gold aluminum selenide AuAlSe2 (C2/m, no. 12) / PBEsol / unit cell volume (Z = 2) 180.5 Å³ / volume per atom 22.56 Å³
Mg6SeS2Te3 (P31m, no. 157) / r2SCAN / cell volume 340.8 Å³ / number of formula units Z 1
RbLiH2I4 (I222, no. 23) / MACE-MPA-0 (machine-learned potential) / volume of the conventional unit cell 581.9 Å³ / number of formula units Z 2
sodium calcium cadmium phosphide NaCaCdP (F-43m, no. 216) / HSE06 / cell volume (Z = 4) 374.6 Å³
ordered Ta0.5Nb0.5P (Pc, no. 7) / PBEsol / unit cell volume 124.0 Å³ / number of atoms in the cell 8
Ca2PN3 (Cmc21, no. 36) / PET-MAD-S 1.6+D3(BJ) (machine-learned potential) / unit-cell volume 324.2 Å³ / number of atoms in the cell 24
CaZnO2 (Cmcm) / optB88-vdW / unit cell volume (16 atoms) 202.3 Å³
Y4MgCu intermetallic (F-43m, no. 216) / r2SCAN / conventional cell volume 2658 Å³ / number of atoms in the cell 96
Pb4C3Ge (Amm2) / rev-vdW-DF2 / volume of the unit cell 368.2 Å³ / number of formula units Z 2 / volume per atom 23.01 Å³
TiV2C3 (P-3m1) / r2SCAN / unit cell volume 55.68 Å³ / number of atoms in the cell 6
zirconium cobalt germanide ZrCo3Ge4 (Pm, no. 6) / PBEsol / unit cell volume (8 atoms) 113.3 Å³
Al2PAs (R-3m, no. 166) / PET-OMat-S+D3(BJ) (machine-learned potential) / unit-cell volume (hexagonal axes) 533.2 Å³ / number of formula units Z 6
gadolinium iron boride GdFe2B2 (I4/mmm, no. 139) / r2SCAN / unit cell volume (10 atoms) 122.9 Å³
indium gallium antimonide In5GaSb6 (P3m1, no. 156) / r2SCAN / unit-cell volume 410.7 Å³ / number of formula units Z 1
lithium carbide LiC (Immm, no. 71) / r2SCAN / conventional cell volume (8 atoms) 92.79 Å³
Hf3GeO8 (I-42m, no. 121) / PBEsol / volume of the conventional unit cell (24 atoms) 257.4 Å³
magnesium nickel rhodium nitride MgNi2RhN (P4/mmm, no. 123) / r2SCAN / cell volume V (Z = 1) 57.95 Å³
InI (indium monoiodide) (Cmcm, no. 63) / r2SCAN / unit cell volume (8 atoms) 303.0 Å³
magnesium lead tin sulfide MgPb3SnS5 (R3m, no. 160) / PET-MAD-S 1.6 (machine-learned potential) / cell volume (hexagonal axes) 734.9 Å³ / number of formula units Z 3 / volume per atom 24.50 Å³
ZrWMo intermetallic (I4mm, no. 107) / PBEsol / cell volume 103.2 Å³ / number of formula units Z 2
BaNi5Ga3 intermetallic (Cmcm, no. 63) / r2SCAN / conventional cell volume (Z = 4) 565.9 Å³
Hg4PoTe3 (P-43m) / r2SCAN+rVV10 / conventional cell volume 284.3 Å³ / number of formula units Z 1
potassium manganese iron sulfide K3MnFeS4 (P212121, no. 19) / r2SCAN+rVV10 / unit cell volume 894.6 Å³ / number of formula units Z 4 / volume per atom 24.85 Å³
silver indium aluminum selenide AgIn4AlSe8 (P-42m, no. 111) / optB88-vdW / unit cell volume 404.7 Å³ / number of atoms in the cell 14 / volume per atom 28.91 Å³
Ba3Ni4P4H2 (P4/mmm) / r2SCAN / unit cell volume (Z = 2) 480.7 Å³
C17H14N2O (P-1, no. 2) / r2SCAN+rVV10 / conventional cell volume (68 atoms) 646.0 Å³
copper manganese selenide CuMnSe2 (I-42d, no. 122) / r2SCAN / unit cell volume 355.0 Å³ / number of atoms in the cell 16
In4PAsSb2 (Amm2) / r2SCAN+SOC / volume of the unit cell 495.7 Å³ / number of formula units Z 2 / volume per atom 30.98 Å³
H2AlBr5 (P1, no. 1) / HSE06+D3(BJ) / unit cell volume 215.1 Å³ / number of formula units Z 1 / volume per atom 26.89 Å³
lanthanum yttrium aluminum oxide La2YAlO6 (R-3, no. 148) / PBEsol / volume of the unit cell (hexagonal axes, Z = 3) 385.9 Å³
NbB (niobium monoboride) (Fm-3m, no. 225) / r2SCAN / conventional cell volume 98.00 Å³ / number of formula units Z 4
Ba2CuCrF8 (Fmmm) / PBE / unit cell volume (Z = 4) 836.2 Å³